{"formula": "Sr2Pd3AuSi4", "sg": "P-4m2", "xc": "DFT-r2SCAN", "field gradient Vzz (Sr) [×10²¹ V/m²]": -0.91, "field gradient's asymmetry (Sr)": 0.40, "quadrupole coupling size (Sr) [MHz]": 6.71, "highest NQR line (Sr) [MHz]": 1.10}
{"formula": "La6Ir3As", "sg": "P21/m", "xc": "DFT-r2SCAN", "field gradient Vzz (As) [×10²¹ V/m²]": 3.53, "field gradient's asymmetry (As)": 0.31, "quadrupole coupling size (As) [MHz]": 26.5, "highest NQR line (As) [MHz]": 13.5}
{"formula": "SrFe3C4O12", "sg": "R3", "xc": "r²SCAN+U", "field gradient Vzz (Sr) [×10²¹ V/m²]": -3.58, "field gradient's asymmetry (Sr)": 0.00, "quadrupole coupling size (Sr) [MHz]": 26.4, "highest NQR line (Sr) [MHz]": 4.39, "field gradient Vzz (Fe) [×10²¹ V/m²]": 19.5, "field gradient's asymmetry (Fe)": 0.11}
{"formula": "Co2(OH)3Br (cobalt hydroxybromide)", "sg": "C2/m", "xc": "r²SCAN+U", "field gradient Vzz (Br) [×10²¹ V/m²]": 4.21, "field gradient's asymmetry (Br)": 0.00, "quadrupole coupling size (Br) [MHz]": 31.4, "highest NQR line (Br) [MHz]": 15.7}
{"formula": "Au5PtLi2", "sg": "I4/mmm", "xc": "DFT-r2SCAN", "field gradient Vzz (Li) [×10²¹ V/m²]": -0.06, "quadrupole coupling size (Li) [MHz]": 0.061, "highest NQR line (Li) [MHz]": 0.030}
{"formula": "CdRhGd4", "sg": "F-43m", "xc": "DFT-r2SCAN", "field gradient Vzz (Rh) [×10²¹ V/m²]": 10.6, "field gradient's asymmetry (Rh)": 0.11, "field gradient Vzz (Cd) [×10²¹ V/m²]": -2.01, "field gradient's asymmetry (Cd)": 0.41}
{"formula": "Fr2KTlBr6", "sg": "Fm-3m", "xc": "r²SCAN+rVV10", "field gradient Vzz (Fr) [×10²¹ V/m²]": 0.00, "field gradient Vzz (K) [×10²¹ V/m²]": 0.00, "field gradient Vzz (Tl) [×10²¹ V/m²]": 0.00, "field gradient Vzz (Br) [×10²¹ V/m²]": 26.7, "field gradient's asymmetry (Br)": 0.00, "quadrupole coupling size (Br) [MHz]": 199}
{"formula": "HgAg2Cl2F2", "sg": "C2/m", "xc": "DFT-r2SCAN", "field gradient Vzz (F) [×10²¹ V/m²]": 8.71, "field gradient's asymmetry (F)": 0.00}
{"formula": "AuPdLaSi2", "sg": "I-4m2", "xc": "DFT-r2SCAN", "field gradient Vzz (Si) [×10²¹ V/m²]": -1.09, "field gradient's asymmetry (Si)": 0.82}
{"formula": "Zr4FePt", "sg": "I422", "xc": "DFT-r2SCAN", "field gradient Vzz (Zr) [×10²¹ V/m²]": -7.84, "field gradient's asymmetry (Zr)": 0.76, "quadrupole coupling size (Zr) [MHz]": 33.4, "highest NQR line (Zr) [MHz]": 9.18, "field gradient's asymmetry (Fe)": 0.00}
{"formula": "C20H10ClN5OS", "sg": "P-1", "xc": "r²SCAN+rVV10", "field gradient Vzz (O) [×10²¹ V/m²]": -13.6, "field gradient's asymmetry (O)": 0.25, "quadrupole coupling size (O) [MHz]": 8.44, "highest NQR line (O) [MHz]": 2.50, "field gradient Vzz (S) [×10²¹ V/m²]": 18.5, "field gradient's asymmetry (S)": 0.71}
{"formula": "Cu2SrBa", "sg": "P6_3mc", "xc": "r²SCAN+rVV10", "field gradient Vzz (Ba) [×10²¹ V/m²]": -6.37, "field gradient's asymmetry (Ba)": 0.00, "quadrupole coupling size (Ba) [MHz]": 36.4, "highest NQR line (Ba) [MHz]": 18.2, "field gradient Vzz (Sr) [×10²¹ V/m²]": -0.43, "field gradient's asymmetry (Sr)": 0.00}